Simulation summary

Task: estimate the r2SCAN result for intermetallic HfZn5 [P-62m].
Answer: volume of the conventional unit cell 91.02 Å³ and number of formula units Z 1

Task: estimate the r2SCAN result for BaPd2Sn2 [P-1] (remark: doubtful).
Answer: unit cell volume (5 atoms) 127.6 Å³